DFT (r2SCAN) predicts that TaRh2Pt4 in C2/m has a mean net atomic charge of Ta from Bader analysis of 1.75 e, a mean net atomic charge of Rh from Bader analysis of -0.19 e and a mean net atomic charge of Pt from Bader analysis of -0.34 e. DFT (r2SCAN) predicts that Y3Ni2Cu4 in C2/m has a mean net atomic charge of Y from Bader analysis of 1.69 e, a mean net atomic charge of Ni from Bader analysis of -0.96 e and a mean net atomic charge of Cu from Bader analysis of -0.79 e. DFT (r2SCAN) predicts that trigonal CoAuSb2 in #164 has a mean net atomic charge of Co from Bader analysis of -0.10 e, a mean net atomic charge of Au from Bader analysis of -0.51 e and a mean net atomic charge of Sb from Bader analysis of 0.30 e. r2SCAN+rVV10 gives monoclinic Hg2O(NO3) in #14 a mean net atomic charge of Hg from Bader analysis of 0.88 e, a mean net atomic charge of N from Bader analysis of 0.88 e and a mean net atomic charge of O from Bader analysis of -0.66 e. DFT (r2SCAN) gives Sc2NiSi in P21/m a mean net atomic charge of Sc from Bader analysis of 1.52 e, a mean net atomic charge of Ni from Bader analysis of -1.48 e and a mean net atomic charge of Si from Bader analysis of -1.57 e. DFT (r2SCAN) gives LaZn10Al2 in Fmmm a mean net atomic charge of La from Bader analysis of 1.35 e, a mean net atomic charge of Zn from Bader analysis of -0.25 e and a mean net atomic charge of Al from Bader analysis of 0.59 e. DFT (r2SCAN) gives Cu9Se8 in R3m a mean net atomic charge of Cu from Bader analysis of 0.48 e and a mean net atomic charge of Se from Bader analysis of -0.54 e. DFT (r2SCAN) predicts that orthorhombic CaAgZn2 in #63 has a mean net atomic charge of Ca from Bader analysis of 1.38 e, a mean net atomic charge of Ag from Bader analysis of -0.80 e and a mean net atomic charge of Zn from Bader analysis of -0.29 e. r2SCAN+U gives BaW4O12 in Im-3m a mean net atomic charge of Ba from Bader analysis of 1.57 e, a mean net atomic charge of W from Bader analysis of 3.09 e and a mean net atomic charge of O from Bader analysis of -1.16 e. DFT (r2SCAN) gives orthorhombic Na2BO2(OH) in #62 a mean net atomic charge of Na from Bader analysis of 0.88 e, a mean net atomic charge of H from Bader analysis of 0.62 e, a mean net atomic charge of B from Bader analysis of 2.40 e and a mean net atomic charge of O from Bader analysis of -1.59 e. DFT (r2SCAN) gives monoclinic Sr8Ga2Ge in #12 a mean net atomic charge of Sr from Bader analysis of 1.06 e, a mean net atomic charge of Ga from Bader analysis of -2.83 e and a mean net atomic charge of Ge from Bader analysis of -2.82 e. DFT (r2SCAN) gives NiPtZn2 in P4/mmm a mean net atomic charge of Ni from Bader analysis of -0.03 e, a mean net atomic charge of Pt from Bader analysis of -0.92 e and a mean net atomic charge of Zn from Bader analysis of 0.47 e. DFT (r2SCAN) gives monoclinic cadmium diphosphide in #14 a mean net atomic charge of Cd from Bader analysis of 0.65 e and a mean net atomic charge of P from Bader analysis of -0.32 e. DFT (r2SCAN) predicts that monoclinic AgAuS2 in #14 has a mean net atomic charge of Ag from Bader analysis of 0.46 e, a mean net atomic charge of Au from Bader analysis of 0.41 e and a mean net atomic charge of S from Bader analysis of -0.43 e. DFT (r2SCAN) gives tetragonal BaMg9In2 in #141 a mean net atomic charge of Ba from Bader analysis of 1.11 e and a mean net atomic charge of In from Bader analysis of -3.68 e. DFT (r2SCAN) gives monoclinic Zr2Co2Zn3 in #12 a mean net atomic charge of Zr from Bader analysis of 1.45 e, a mean net atomic charge of Co from Bader analysis of -0.98 e and a mean net atomic charge of Zn from Bader analysis of -0.32 e.